{"formula": "ZnIn2SnP4", "sg": "I-42m, tetragonal", "case": "600 K", "xc": "r2SCAN", "frequency below which heat is carried (50%) [cm-1]": 50, "frequency below which heat is carried (90%) [cm-1]": 99}
{"formula": "MgF2", "sg": "I41/amd", "case": "at 600 K", "xc": "r2SCAN", "frequency below which heat is carried (50%) [cm-1]": 116, "frequency below which heat is carried (90%) [cm-1]": 312}
{"formula": "CuPt-type In0.5Ga0.5P", "case": "600 K", "xc": "r2SCAN", "frequency below which heat is carried (50%) [cm-1]": 58, "frequency below which heat is carried (90%) [cm-1]": 100}
{"formula": "MnB2O4", "sg": "C2/c", "case": "at 300 K", "xc": "r²SCAN+U", "frequency below which heat is carried (50%) [cm-1]": 110, "frequency below which heat is carried (90%) [cm-1]": 515}
{"formula": "InSbS", "sg": "Cm, monoclinic", "case": "600 K", "xc": "r²SCAN+rVV10", "frequency below which heat is carried (50%) [cm-1]": 32, "frequency below which heat is carried (90%) [cm-1]": 74}
{"formula": "double perovskite LiNd2OsO6", "case": "300 K", "xc": "r2SCAN", "frequency below which heat is carried (50%) [cm-1]": 52, "frequency below which heat is carried (90%) [cm-1]": 125}
{"formula": "Ag2Mg2TeO6", "sg": "C2/m, monoclinic", "case": "300 K", "xc": "r2SCAN", "frequency below which heat is carried (50%) [cm-1]": 49, "frequency below which heat is carried (90%) [cm-1]": 163}
{"formula": "Na4Al3Ge3O12Cl sodalite", "case": "600 K", "xc": "r2SCAN", "frequency below which heat is carried (50%) [cm-1]": 38, "frequency below which heat is carried (90%) [cm-1]": 100}
{"formula": "9R-caesium nickel fluoride", "case": "300 K", "xc": "r²SCAN+U", "frequency below which heat is carried (50%) [cm-1]": 40, "frequency below which heat is carried (90%) [cm-1]": 155}
{"formula": "BaBiAlO4", "sg": "P21/m, monoclinic", "case": "300 K", "xc": "r2SCAN", "frequency below which heat is carried (50%) [cm-1]": 34, "frequency below which heat is carried (90%) [cm-1]": 385}
{"formula": "ZnCoTi(PO4)3", "sg": "R3c, rhombohedral", "case": "300 K", "xc": "r²SCAN+U", "frequency below which heat is carried (50%) [cm-1]": 57, "frequency below which heat is carried (90%) [cm-1]": 233}
{"formula": "Na3VOS3", "sg": "Cmc21, orthorhombic", "case": "300 K", "xc": "r2SCAN", "frequency below which heat is carried (50%) [cm-1]": 38, "frequency below which heat is carried (90%) [cm-1]": 153}
{"formula": "Ba2P7I", "sg": "P21/m, monoclinic", "case": "600 K", "xc": "r²SCAN+rVV10", "frequency below which heat is carried (50%) [cm-1]": 37, "frequency below which heat is carried (90%) [cm-1]": 78}
{"formula": "CaZn2N2", "sg": "P-3m1, trigonal", "case": "600 K", "xc": "r2SCAN", "frequency below which heat is carried (50%) [cm-1]": 78, "frequency below which heat is carried (90%) [cm-1]": 224}
{"formula": "NbFeRuAl", "sg": "F-43m, cubic", "case": "600 K", "xc": "r2SCAN", "frequency below which heat is carried (50%) [cm-1]": 133, "frequency below which heat is carried (90%) [cm-1]": 246}
{"formula": "Zn2MnPd2O8", "sg": "C2/m, monoclinic", "case": "300 K", "xc": "r2SCAN", "frequency below which heat is carried (50%) [cm-1]": 60, "frequency below which heat is carried (90%) [cm-1]": 153}